1. LaMn2AlGaGe (P4mm): LDA (remark: another spin order may be lower) total spin moment per formula unit 1.15 μB
2. CrGe2F6 (P-1): LDA (remark: another spin order may be lower) total spin moment per formula unit 4.00 μB
3. HfGaSb (P4/nmm): r2SCAN total spin moment per formula unit 0.00 μB
4. monoclinic Na<sub>4</sub>WO<sub>5</sub> (P2<sub>1</sub>/c, No. 14): r2SCAN total spin moment per formula unit 0.00 μB
5. Hf2ZrC2N (Immm): r2SCAN total spin moment per formula unit 0.00 μB
6. monoclinic Cu<sub>2</sub>F<sub>3</sub> (C2/c, No. 15): r2SCAN total spin moment per formula unit 1.0 μB
7. SrPbRu2O6 (Fm-3m): PBE (remark: doubtful; another spin order may be lower) total spin moment per formula unit 3.61 μB
8. cubic Mn<sub>2</sub>CrSn (F-43m, No. 216): HSE06 (remark: another spin order may be lower) total spin moment per formula unit 13.12 μB
9. orthorhombic TiRuO<sub>4</sub> (Pmn2<sub>1</sub>, No. 31): PBE total spin moment per formula unit 0.15 μB
10. orthorhombic TiTa<sub>2</sub>NbO<sub>8</sub> (Imm2, No. 44): r2SCAN (remark: doubtful; another spin order may be lower) total spin moment per formula unit 1.93 μB
11. rhombohedral NaAcS<sub>2</sub> (R-3m, No. 166): r2SCAN total spin moment per formula unit 0.00 μB
12. orthorhombic HfTa<sub>2</sub>P (Cmcm, No. 63): r2SCAN total spin moment per formula unit 0.00 μB